At the r²SCAN level, Hf4SiC2S (P-6m2) shows a volume of the conventional unit cell (Z = 1) of 121.4 Å³ and a volume per atom of 15.18 Å³.

At the GGA-PBEsol level, HfTiSi₂ (P2₁/m) shows a volume of the conventional unit cell (8 atoms) of 125.4 Å³.

According to GGA-PBEsol, NaLiCl₂ (P4/mmm) has a volume of the conventional unit cell of 77.84 Å³ and a number of atoms in the cell of 4.

At the GGA-PBEsol level, W₃MoSi₈ (Immm) shows a volume of the conventional unit cell (24 atoms) of 320.1 Å³ and a volume per atom of 13.34 Å³.

According to GGA-PBEsol, CSi5 (I-4m2) has a volume of the conventional unit cell of 196.3 Å³ and a number of atoms in the cell of 12.

At the r2SCAN+rVV10 level, MnRuAs (P6̄2m) shows a volume of the conventional unit cell of 131.5 Å³ and a number of atoms in the cell of 9.

According to r²SCAN, Zr₂CuAl (Amm2) has a volume of the conventional unit cell (8 atoms) of 149.4 Å³.

According to rVV10, ZrTiS₂Se₂ (P3m1) has a volume of the conventional unit cell (12 atoms) of 278.1 Å³.

At the r²SCAN level, Hf₃ZrN₂ (Pm) shows a volume of the conventional unit cell (6 atoms) of 93.12 Å³.

At the SevenNet-l3i5+D3(BJ) (machine-learned potential) level, K₃NaTa₂Nb₂O₁₂ (P4̄m2) shows a volume of the conventional unit cell of 258.9 Å³ and a number of atoms in the cell of 20.

At the vdW-DF level, GePb₂C₂ (R3m) shows a volume of the conventional unit cell (hexagonal axes, 30 atoms) of 623.2 Å³ and a volume per atom of 20.77 Å³.

According to r²SCAN, MgGa₄GeP₆ (C222) has a volume of the conventional unit cell of 499.9 Å³, a number of atoms in the cell of 24 and a volume per atom of 20.83 Å³.

According to optB88-vdW, niobium monophosphide (P6̄m2) has a volume of the conventional unit cell (Z = 1) of 32.70 Å³.

According to GGA-PBEsol, GaSi2Ge (R3m) has a volume of the conventional unit cell (hexagonal axes, Z = 3) of 213.6 Å³.

According to Stillinger-Weber (force field), Cd4S3Te (Cm) has a volume of the conventional unit cell (16 atoms) of 430.9 Å³ and a volume per atom of 26.93 Å³.

At the GGA-PBEsol level, MgCuAs (P4/nmm) shows a volume of the conventional unit cell (6 atoms) of 97.84 Å³.

According to HSE06+D3, Ge(TeO3)2 (P-3) has a volume of the conventional unit cell (9 atoms) of 134.2 Å³.

According to GGA-PBE, GaAlO₃ (R3m) has a volume of the conventional unit cell (hexagonal axes) of 149.4 Å³ and a number of atoms in the cell of 15.

According to PET-MAD-S 1.6+D3(BJ) (machine-learned potential), YClBr₂ (C2/m) has a volume of the conventional unit cell (Z = 4) of 540.9 Å³ and a volume per atom of 33.81 Å³.

According to GGA-PBEsol, CdSbGaS4 (I-4) has a volume of the conventional unit cell of 343.3 Å³, a number of formula units Z of 2 and a volume per atom of 24.52 Å³.

According to r2SCAN+rVV10, HgZn₂O₃ (P2₁) has a volume of the conventional unit cell of 928.8 Å³ and a number of atoms in the cell of 72.

At the r²SCAN level, YGeSiH₄BrF₂ (P2/m) shows a volume of the conventional unit cell of 725.2 Å³, a number of formula units Z of 4 and a volume per atom of 18.13 Å³.

According to r²SCAN, cubic spinel zinc aluminum sulfide has a volume of the conventional unit cell of 1005 Å³, a number of atoms in the cell of 56 and a volume per atom of 17.95 Å³.

At the r²SCAN level, KTi₆S₈ (P3̄) shows a volume of the conventional unit cell of 267.0 Å³, a number of formula units Z of 1 and a volume per atom of 17.80 Å³.